Calculated properties

BaTaNbO6 [P3c1]
functional: DFT-r2SCAN
net spin moment: 0.00 μB per atom

SrAlPbH [P3m1]
functional: r2SCANh
mean atomic volume: 22.9 A^3/atom

Gd3Ag2AuAl3 [P-62m]
functional: DFT-r2SCAN
maximum atomic magnetic moment μ_max: 7.20 μB
magnetization: 1.38 T
absolute spin polarisation at the Fermi level: 11 %
ferromagnetic stabilization energy relative to the lowest competing magnetic order: 12 meV per magnetic atom

Ca2PbMoO6 [R3]
functional: at 0 K, r2SCAN
largest component of the clamped Pockels tensor: 31.76 pm/V
maximum clamped electro-optic figure of merit n³r: 343.7 pm/V
highest ratio of constant-strain n³r to relative permittivity along the field: 8.38 pm/V